| Formula | Space group | Functional | Result |
|---|---|---|---|
| Al2Se5 | No. 12 | HSE06+D3 | unit cell volume (14 atoms) 359.2 Å³ |
| Sc2V2O7 | Fd-3m | r2SCAN+U | unit cell volume 910.8 Å³; number of atoms in the cell 88 |
| CSnSr | No. 40 | DFT-r2SCAN | unit cell volume (Z = 48) 3645 Å³ |
| BaMg2 | P63/mmc | DFT-PBEsol | unit cell volume (12 atoms) 388.3 Å³; volume per atom 32.36 Å³ |
| NaNbS2 | No. 194 | HSEsol | unit cell volume (8 atoms) 138.2 Å³; volume per atom 17.27 Å³ |
| Y3In2Al3N8 | Cm | DFT-PBEsol | unit cell volume 375.5 Å³; number of formula units Z 2 |
| GeO6Si2 | No. 5 | MACE-MPA-0+D3(BJ) (machine-learned potential) | unit cell volume (18 atoms) 233.7 Å³; volume per atom 12.99 Å³ |
| Au2P3 | No. 12 | vdW-DF-cx | unit cell volume 378.2 Å³; number of formula units Z 4; volume per atom 18.91 Å³ |
| Cu2MgZr2 | No. 136 | DFT-r2SCAN | unit cell volume 358.6 Å³; number of formula units Z 4 |
| NiAs-type MgSe | - | r2SCAN+SOC | unit cell volume (Z = 2) 82.20 Å³; volume per atom 20.55 Å³ |
| GeO2Pb | No. 8 | DFT (LDA) | unit cell volume 258.0 Å³; number of formula units Z 4 |
| TaWS3Se | P3m1 | PBE+D3(BJ) | unit cell volume (Z = 1) 112.0 Å³ |